Simulation summary

Q: What does r2SCAN give for SbTeSe3 in P2_1/m, monoclinic (under 6 GPa)?
A: The reflectance at 589 nm is 53.82 %, the refractive index at 589 nm is 4.628, the extinction coefficient at 589 nm is 2.900, the refractive index at 193 nm is 0.979 and the extinction coefficient at 193 nm is 1.863.

Q: What does r2SCAN+D3(BJ) give for Ga4S2Se3Te in Pm, monoclinic?
A: The reflectance at 589 nm is 28.08 %, the refractive index at 589 nm is 3.175, the extinction coefficient at 589 nm is 0.477, the refractive index at 193 nm is 2.168 and the extinction coefficient at 193 nm is 2.335.

Q: What does HSE06 give for SrO2 in Pnma (-1.6% biaxial strain in the (001) plane)?
A: The reflectance at 589 nm is 6.363 %, the refractive index at 589 nm is 1.675, the extinction coefficient at 589 nm is 0.000, the refractive index at 193 nm is 1.839 and the extinction coefficient at 193 nm is 0.156.

Task: estimate the PBEsol result for TaAu2Pd in Pmmn, orthorhombic (lattice parameters set to TaPt2Pd values).
Answer: reflectance at 589 nm 48.55 %, refractive index at 589 nm 3.890, extinction coefficient at 589 nm 2.516, refractive index at 193 nm 1.538 and extinction coefficient at 193 nm 2.293

Q: What does PBEsol give for MgHg5SeTe5 in P3m1, trigonal (under uniaxial strain of -2.25% in the [1-100] direction, other dimensions fixed) (remark: doubtful: the k-mesh, or the interpolation on it, may be too coarse)?
A: The reflectance at 589 nm is 37.27 %, the refractive index at 589 nm is 3.294 and the extinction coefficient at 589 nm is 1.602.

Q: What does r2SCAN give for Mn3AuN in P-4m2, tetragonal (under biaxial strain of +3% in the (110) plane, other dimensions fixed)?
A: The reflectance at 589 nm is 48.13 %, the refractive index at 589 nm is 2.383, the extinction coefficient at 589 nm is 2.633, the refractive index at 193 nm is 1.594 and the extinction coefficient at 193 nm is 1.901.

Task: estimate the OFR2 result for Pt2Si3 in P63/mmc (+1% uniaxial strain along [11-20]).
Answer: reflectance at 589 nm 47.57 %, refractive index at 589 nm 2.918, extinction coefficient at 589 nm 2.629, refractive index at 193 nm 2.076 and extinction coefficient at 193 nm 2.021

Task: estimate the HSE06+BSE result for magnesium metasilicate post-perovskite (-3% biaxial strain parallel to (001)).
Answer: reflectance at 589 nm 8.481 %, refractive index at 589 nm 1.822, refractive index at 193 nm 2.060 and extinction coefficient at 193 nm 0.000
In experiments on unstrained MgSiO3 (phase not stated), the refractive index is 1.65 (at 589 nm).

Q: What does SCAN give for PtNi3Ge2 in P4mm, tetragonal?
A: The reflectance at 589 nm is 53.02 %, the refractive index at 589 nm is 3.232, the extinction coefficient at 589 nm is 3.100, the refractive index at 193 nm is 1.630 and the extinction coefficient at 193 nm is 1.993.

Q: What does SCAN+rVV10 give for Hf3In2 in R-3m, rhombohedral?
A: The reflectance at 589 nm is 51.78 %, the refractive index at 589 nm is 3.506, the extinction coefficient at 589 nm is 2.963, the refractive index at 193 nm is 1.394 and the extinction coefficient at 193 nm is 2.377.

Task: estimate the PBEsol result for NiIrGe2 in P21/c (2 + 2 superlattice).
Answer: reflectance at 589 nm 50.34 %, refractive index at 589 nm 3.729, extinction coefficient at 589 nm 2.770, refractive index at 193 nm 1.694 and extinction coefficient at 193 nm 2.567

Q: What does MGGAC give for La2Ir3RhGe4 in P-4m2, tetragonal?
A: The reflectance at 589 nm is 49.89 %, the refractive index at 589 nm is 2.459, the extinction coefficient at 589 nm is 2.768, the refractive index at 193 nm is 2.092 and the extinction coefficient at 193 nm is 1.907.